DFT results

| Crystal | Space group | Method | Result |
|---|---|---|---|
| body-centered cubic Nb | - | DFT-PBEsol | unit cell volume (2 atoms) 35.10 Å³ |
| GeSiO₄ | I4₁md | rigid-ion Morse (force field) | unit cell volume 213.5 Å³; number of formula units Z 4 |
| In₂Ga₃N₃Bi₂ | R3m | DFT-r2SCAN | unit cell volume (hexagonal axes, 30 atoms) 575.0 Å³ |
| Ta2NiOs3Rh2 | P-4m2 | DFT-r2SCAN | unit cell volume (Z = 1) 114.5 Å³ |
| SrCo₂Ge₂ | I4/mmm | r²SCAN+rVV10 | unit cell volume 176.3 Å³; number of atoms in the cell 10 |
| SiGe | Cc | DFT-PBEsol | unit cell volume 513.7 Å³; number of formula units Z 12 |
| ZnMoN₂ | P6₃mc | BLYP | unit cell volume (8 atoms) 89.41 Å³ |
| Gd₃Bi₂O₈ | Cm | DFT-r2SCAN | unit cell volume (26 atoms) 405.3 Å³ |
| CsMgAs | P4/nmm | r²SCAN+rVV10 | unit cell volume 181.3 Å³; number of atoms in the cell 6 |
| CsLaS₂ | R3̄m | DFT-PBEsol | unit cell volume (hexagonal axes, 12 atoms) 378.2 Å³ |
| NaLaAu₄O₈ | I4̄ | DFT-r2SCAN | unit cell volume 380.0 Å³; number of atoms in the cell 28; volume per atom 13.57 Å³ |
| LaTiAs₂ | R3̄m | MACE-MPA-0 (machine-learned potential) | unit cell volume (hexagonal axes, Z = 3) 271.2 Å³ |
| YLu₂F₉ | P3̄m1 | SevenNet-l3i5 (machine-learned potential) | unit cell volume (Z = 1) 171.2 Å³; volume per atom 14.27 Å³ |
| Sc₄PtNi₂Ga | R3̄m | vdW-DF2 | unit cell volume (hexagonal axes) 434.9 Å³; number of formula units Z 3 |
| SmYO₂(O₂) | Cm | DFT-r2SCAN | unit cell volume 160.1 Å³; number of formula units Z 2; volume per atom 13.34 Å³ |
| BaAg₂GeS₄ | I222 | DFT-PBEsol | unit cell volume 365.7 Å³; number of atoms in the cell 16; volume per atom 22.86 Å³ |